Q: What does hybrid DFT (HSE06) give for Th2BeO4Se [Pbcm, no. 57]?
A: The cell volume V is 459.2 Å³ and the number of atoms in the cell is 32.

Q: What does DFT (PBEsol) give for InGaO3 [R-3c]?
A: The cell volume V (hexagonal axes) is 322.7 Å³ and the number of atoms in the cell is 30.

Task: estimate the DFT (PBEsol) result for Ga4AlAsSb4 [Cm].
Answer: cell volume V 551.1 Å³, number of atoms in the cell 20 and volume per atom 27.55 Å³

Q: What does r2SCAN+rVV10 give for TiZr4Te8 [R-3m, no. 166]?
A: The cell volume V (hexagonal axes, Z = 3) is 1115 Å³.

Q: What does hybrid DFT (HSE06) give for Sc2LaBaO6 [Fm-3m, no. 225]?
A: The cell volume V is 552.6 Å³ and the number of formula units Z is 4.

Q: What does DFT (r2SCAN) give for GaHf4N2 [Cmcm, no. 63]?
A: The cell volume V (28 atoms) is 418.3 Å³.

Q: What does hybrid DFT (HSE06) give for PdGeF6 [R-3m, no. 166]?
A: The cell volume V (hexagonal axes, 24 atoms) is 392.4 Å³.

Q: What does DFT (r2SCAN) give for VBO4 [I-4, no. 82]?
A: The cell volume V is 168.1 Å³ and the number of formula units Z is 2.

Q: What does r2SCAN+D3 give for D022 VPt3 [I4/mmm]?
A: The cell volume V (Z = 2) is 116.2 Å³.

Q: What does SevenNet-l3i5 (machine-learned potential) give for Pt6S7O [R32]?
A: The cell volume V (hexagonal axes) is 811.4 Å³ and the number of atoms in the cell is 42.

Q: What does vdW-DF3-opt2 give for AlInP2 [I-42d, no. 122]?
A: The cell volume V is 368.0 Å³, the number of formula units Z is 4 and the volume per atom is 23.00 Å³.

Task: estimate the r2SCAN+rVV10 result for ScLa2Si2 [P4/mbm, no. 127].
Answer: cell volume V 253.5 Å³ and number of formula units Z 2

Task: estimate the DFT (PBEsol) result for Mo3Cr5 [P4/mmm].
Answer: cell volume V (8 atoms) 102.3 Å³

Task: estimate the B3LYP result for ytterbium dichloride [Pbca, no. 61].
Answer: cell volume V 653.3 Å³ and number of atoms in the cell 24

Q: What does hybrid DFT (HSE06) give for Mg3S2O10H2 [C2/m, no. 12]?
A: The cell volume V is 362.4 Å³ and the number of atoms in the cell is 34.

Task: estimate the DFT (PBEsol) result for PbCrO4 [I41/a].
Answer: cell volume V 329.8 Å³, number of formula units Z 4 and volume per atom 13.74 Å³

Q: What does DFT (PBE) give for Ba3GeO5 [I4/mcm, no. 140]?
A: The cell volume V (36 atoms) is 645.1 Å³.

Q: What does DFT (r2SCAN) give for SnNaKSi3As6 [C2/c, no. 15]?
A: The cell volume V is 2501 Å³ and the number of formula units Z is 8.

Task: estimate the DFT (r2SCAN) result for GaCu3Te2I2 [P-4m2, no. 115].
Answer: cell volume V (Z = 1) 219.3 Å³

Task: estimate the DFT (r2SCAN) result for calcium bismuth tantalate [Fmm2, no. 42].
Answer: cell volume V 772.2 Å³, number of atoms in the cell 56 and volume per atom 13.79 Å³

Task: estimate the r2SCAN+D3(BJ) result for HgCaAsCl [R-3m, no. 166].
Answer: cell volume V (hexagonal axes) 591.2 Å³ and number of atoms in the cell 24

Task: estimate the SCAN result for NiCo2VSi2 [P2_1/m, no. 11].
Answer: cell volume V (Z = 2) 133.8 Å³

Task: estimate the DFT (r2SCAN) result for Au4AgLa [F-43m, no. 216].
Answer: cell volume V 491.5 Å³ and number of atoms in the cell 24

Q: What does PET-OMat-S (machine-learned potential) give for Co4Fe [R-3m, no. 166]?
A: The cell volume V (hexagonal axes, 15 atoms) is 165.6 Å³.